self-consistent phonons (a learned potential corrected by r²SCAN, on DFT's structure as the potential relaxed it when warm) predicts that Ca3In2O6 in Pbam (temperature: 300) has a static frequency of the softest supercell mode at room temperature from SCPH with an r2SCAN-corrected MLIP of 42 cm-1, a static frequency of the softest cell-doubling mode at room temperature (SCPH, r2SCAN-corrected potential) of 107 cm-1, a static-limit frequency of the softest q = 0 optical phonon at room temperature from SCPH with a machine-learned force field corrected to r²SCAN of 42 cm-1, a vibrational anharmonicity σ at room temperature calculated by SCPH with an r2SCAN-corrected machine-learning force field of 0.221, a SCPH volume V at room temperature with an interatomic potential corrected to the r2SCAN level of 13.42 Å^3/atom and a SCPH phonon free energy at room temperature using a machine-learned potential corrected to r2SCAN of 27.3 meV per atom.